Calculated properties

r²SCAN predicts that HfZrTiNi₂Pd₂As₄ (Pm) has a PDOS(E_F) of hafnium 5d orbitals per eV per atom of Hf of 0.17, a PDOS(E_F) of zirconium 4d orbitals per eV per atom of Zr of 0.20, a PDOS(E_F) of titanium 3d orbitals per eV per atom of Ti of 0.34, a PDOS(E_F) of nickel 3d orbitals per eV per atom of Ni of 0.14, a PDOS(E_F) of palladium 4d orbitals per eV per atom of Pd of 0.070 and a PDOS(E_F) of arsenic 4s orbitals per eV per atom of As of 0.004. SevenNet-l3i5 (machine-learned potential) gives Ti₁₀Ga₆C (P3̄1m) a second-order elastic constant C44 of 48.43 GPa and a Poisson's ratio (Hill) of 0.300. r²SCAN predicts that the (101̄7) Ca₆FeN₅ surface (R3c) has a γ_surf of 0.92 J/m^2. r²SCAN predicts that Cr₃SnS₈ (R3̄m) has a DOS at E_F of 0.56 per eV per atom. r²SCAN+rVV10 predicts that Rb3YNp2Te6 (C2/m) has a number of electrons in occupied 4p states per Rb atom of 6.0, a mean energy of the filled rubidium 4p states measured from the valence band edge of -11.56 eV, a number of electrons in occupied 4d states per Y atom of 1.8, a number of electrons in occupied 6d states per Np atom of 1.9, a number of electrons in occupied 5f states per Np atom of 4.2 and a mean energy of the filled neptunium 5f states measured from the valence band edge of -0.52 eV. r²SCAN gives NbZn₁₆ (Cmcm) a number of electrons in occupied 4d states per Nb atom of 5.5, an occupied Nb 4d band centre relative to E_F of -2.16 eV, a number of electrons in occupied 3d states per Zn atom of 10 and an occupied Zn 3d band centre relative to E_F of -7.93 eV. r²SCAN predicts that AcGaThN₂ (P2₁/m) has an atomic volume of 18.8 Å^3/atom. r²SCAN predicts that Ba6GaSi2 (Immm) has a mean Bader atomic volume of barium of 37.8 Å3, a mean Bader atomic volume of gallium of 62.1 Å3 and a mean Bader atomic volume of silicon of 39.6 Å3. r²SCAN+rVV10 gives a CoSi₂(111)/ScAl₃C₃(0001) junction a minimum interfacial distance of 2.78 Å and an interface dipole barrier of 2.73 eV. r²SCAN with HSE06 band edges predicts that In_Ga in ordered In₀.₁₂₅Ga₀.₈₇₅N (Cm) (site 2a at 0.09 0 0.67, in equilibrium with the phases into which the crystal would decompose) has a formation energy at the VBM for charge state 0 of 0.22 eV. r²SCAN+SOC gives conduction-band electrons in lanthanum beryllate (La₂Be₂O₅) (C2/c) a Seebeck coefficient (1e+18 cm⁻³ doping, 300 K) of -669 μV/K, a Seebeck coefficient (1e+19 cm⁻³ doping, 300 K) of -471 μV/K, a Seebeck coefficient (1e+20 cm⁻³ doping, 300 K) of -276 μV/K and a Seebeck coefficient (1e+21 cm⁻³ doping, 300 K) of -102 μV/K. HSE06+D3(BJ) gives InSbS₃ (C2/m) a calculated smallest direct gap of 1.909 eV and a hole effective mass (harmonic mean over directions) of 0.681 m₀.